Calculated properties

[r²SCAN] Cu2HfIn (Fm-3m), (110) surface plane, terminated by Cu2HfIn over Cu2HfIn: average surface stress (fxx + fyy)/2 (positive in tension) = 2.5 N/m
[r²SCAN] barium indate (Pmm2), (010) surface plane, terminated by a half layer of InO over O: average surface stress (fxx + fyy)/2 (positive in tension) = 1.7 N/m
[r2SCAN+rVV10] C3H10N2TeZn (Pbcm), (100) surface plane, terminated by H over CH2: average surface stress (fxx + fyy)/2 (positive in tension) = 0.0 N/m
[r2SCAN+rVV10] Y2SnSe4 (C2/m), (30-1) surface plane, terminated by 2 Se over Y: average surface stress (fxx + fyy)/2 (positive in tension) = 0.3 N/m
[r2SCAN+rVV10] C9H11Cd2NO13 (P-1), (001) surface, ending in half a plane of H over H2O: average surface stress (fxx + fyy)/2 (positive in tension) = 0.1 N/m
[r2SCAN+rVV10] Hg2BeTe3 (Cmc21), (100) surface plane, terminated by Hg over Te: average surface stress (fxx + fyy)/2 (positive in tension) = 0.3 N/m
[r²SCAN] Zr3Cu (P4/mmm), (100) surface plane, terminated by a half layer of Zr over ZrCu: average surface stress (fxx + fyy)/2 (positive in tension) = 1.3 N/m
[r²SCAN] Ti6AuGa (Pm-3), (111) surface plane, terminated by a half layer of Au over 3 Ti: average surface stress (fxx + fyy)/2 (positive in tension) = 1.4 N/m
[r²SCAN] KBi2CuS4 (Cmc21), (110) surface plane, terminated by S over K: average surface stress (fxx + fyy)/2 (positive in tension) = -0.1 N/m
[r²SCAN] NbPSe (Immm), (011) surface plane, terminated by Se over P: average surface stress (fxx + fyy)/2 (positive in tension) = 3.2 N/m
[r²SCAN] NiAs-type NiBi (P63/mmc), (10-10) surface, ending in Bi over 2 Ni: average surface stress (fxx + fyy)/2 (positive in tension) = 1.2 N/m
[r²SCAN] YMg2Pd (Cmcm), (100) surface plane, terminated by YMg2Pd over YMg2Pd: average surface stress (fxx + fyy)/2 (positive in tension) = 0.8 N/m
[r²SCAN] ScTaGe (P4/nmm), (101) surface, ending in Ge over Ta: average surface stress (fxx + fyy)/2 (positive in tension) = 1.5 N/m
[r²SCAN] MgPtSi (Pnma), (100) surface plane, terminated by a half layer of Mg over a half layer of Mg and Pt: average surface stress (fxx + fyy)/2 (positive in tension) = 1.6 N/m
[r²SCAN] platinum digermanide (Pnnm), (010) surface plane, terminated by Ge over Pt: average surface stress (fxx + fyy)/2 (positive in tension) = -1.4 N/m
[r²SCAN] LaYCu2Si2 (P-3m1), (10-12) surface plane, terminated by Si over Cu: average surface stress (fxx + fyy)/2 (positive in tension) = 1.3 N/m